InPuBr4 (C2/c)
functional: r2SCAN+rVV10
site moments (Pu): 4.79 μB

ScZrN₂ (P4/mmm, #123)
functional: linear response in r2SCAN
electron-phonon coupling λ: 0.54

Ba₃Mg₂Sb₄ (C2/m, #12)
functional: HSE06+SOC
undoped Seebeck coefficient (best conducting, 300 K): -79 μV/K
undoped Seebeck coefficient (best conducting, 600 K): -81 μV/K
undoped Seebeck coefficient (best conducting, 900 K): -86 μV/K
undoped Seebeck coefficient (second, 300 K): 65 μV/K
undoped Seebeck coefficient (second, 600 K): 70 μV/K
undoped Seebeck coefficient (second, 900 K): 65 μV/K

Gd2O3 (R-3c), at 600 K
functional: r²SCAN
cubic forces at classical thermal displacements percent of harmonic: 22
four phonon percent of heat carrying phonons scattering: 7
tunnelling percent of conductivity: 9

amorphous Hf51Ti39Zr10 oxide
functional: r2SCAN+rVV10
remark: a learned potential made the glass; this method failed its lab check; its conductivities tend to be low
Allen-Feldman thermal conductivity (600 K): 1.06 W/(m K)

La3Ru2In3 (C2/m)
functional: r²SCAN
resistivity times mean free path along worst axis: 43.0 ×10⁻¹⁶ Ω m²

Pb2O3 (R-3), O vacancy, in equilibrium with the phases into which the crystal would decompose
functional: r2SCAN+rVV10 with HSE06 band edges
remark: further charges may be stable
formation energy with Fermi level in mid gap: 1.69 eV

amorphous Ge25Sb14Ga6Se55
functional: r2SCAN+rVV10
remark: a learned potential made the glass; its conductivities tend to be high
Cahill-Pohl minimum thermal conductivity at 300 K: 0.31 W/(m K)
Cahill-Pohl minimum thermal conductivity at high temperature: 0.32 W/(m K)
longitudinal speed of sound: 2.55 km/s
transverse speed of sound: 1.39 km/s

SrAg₂Te₂ (P3̄m1, #164)
functional: GGA-PBEsol
lattice constant a: 4.628 Å
lattice constant c: 7.545 Å

magnesium nitride (P6₃/mmc, #194)
functional: r²SCAN
shear modulus (Hill average): 80.90 GPa
Young's modulus (Hill average): 197.9 GPa
elastic constant C11: 227.4 GPa
elastic constant C12: 96.54 GPa
elastic constant C13: 50.69 GPa

ScAs₃Se₄Te₂ (Cm, #8), in the unit cell of ScSb₃Se₄Te₂
functional: HSE06+D3(BJ)
calculated smallest direct gap: 0.970 eV

GePS (Pnna, #52)
functional: r2SCAN+rVV10
volume: 22.4 Å³ per atom